First-principles data

Compound  Symmetry  Case  observed  Functional  Result
tetragonal Cu2NiGe  I4/mmm  -  -  r2SCAN  nearest neighbours (Cu–Cu) 2.48 Å; nearest neighbours (Ni–Ge) 2.48 Å
monoclinic Ca2Bi10O17  Cm  -  -  r2SCAN+rVV10  energy above hull 92 meV/atom; cohesive energy 4.23 eV/atom; density 8.13 g/cm³; formation energy with spin-orbit coupling -1.394 eV/atom
orthorhombic copper(II) selenide (CuSe)  Pmmn  keeping the CuTe lattice  -  r2SCAN+D3(BJ)  lowest optical phonon at the zone centre (negative if imaginary) 96.84 cm⁻¹
Sc2TaCo2  Cmmm  -  -  BEEF-vdW  density of states within about 0.2 eV of the Fermi level 1.174 states/eV per atom
Ag2HgGeSe4  Pmn21  -  -  HSE06  calculated band gap 0.59 eV
rhombohedral Na3InCl6  R-3  -  -  r2SCAN  formation energy -1.81 eV/atom
hexagonal Y3Cu2PdIn3  P-62m  -  -  TM  density of states within about 0.4 eV of the Fermi level 0.591 states/eV per atom
K2LaHoS4  P2/m  -  -  r2SCAN+rVV10 shifted to the HSE06 gap  refractive index at 589 nm (perpendicular to the ab plane) 2.16; refractive index at 589 nm (along b) 2.29; refractive index at 589 nm (along a) 2.30
orthorhombic Ba2YInS5  Cmc21  mobile holes (h⁺)  -  r2SCAN + SOC  Seebeck coefficient at 600 K (doping 1e+18 per cm³) 670 μV/K; Seebeck coefficient at 600 K (doping 1e+19 per cm³) 472 μV/K; Seebeck coefficient at 600 K (doping 1e+20 per cm³) 282 μV/K; Seebeck coefficient at 600 K (doping 1e+21 per cm³) 128 μV/K
Ti3Zn4Al2  C2/m  -  -  r2SCAN  states at the Fermi level per eV per atom of its element (Ti 3d) 1.31; states at the Fermi level per eV per atom of its element (Zn 3d) 0.018; states at the Fermi level per eV per atom of its element (Al 3p) 0.13
zircon lutetium orthovanadate  -  temperature: 300, grain: 20  thermal conductivity = 9.77 W/(m K) (zircon type, along c)  Boltzmann equation in PET-MAD, on a structure that the potential relaxed and DFT didn't  share of the lattice thermal conductivity that is tunnelling between modes at 300 K by the Boltzmann equation in a learned potential 5.51 %; share of the heat-carrying phonons' scattering that is by four-phonon collisions at 300 K by the Boltzmann equation in a learned potential 7.0 %; free path beyond which half of the heat is carried at 300 K by the Boltzmann equation in a learned potential 25.4 nm; lattice thermal conductivity along a at 300 K by the Boltzmann equation in a learned potential 5.70 W/(m K); lattice thermal conductivity along b at 300 K by the Boltzmann equation in a learned potential 5.70 W/(m K); lattice thermal conductivity along c at 300 K by the Boltzmann equation in a learned potential 8.58 W/(m K)
monoclinic C8H16Br4S2Te  P21/c  -  -  r2SCAN+rVV10 shifted to the HSE06 gap  calculated onset above band gap 0.03 eV; onset of direct absorption at 10 per μm 2.68 eV; direct absorption at 589 nm 0.00 per μm; efficiency of an ideal solar cell 0.5 μm thick by direct absorption 8.4 %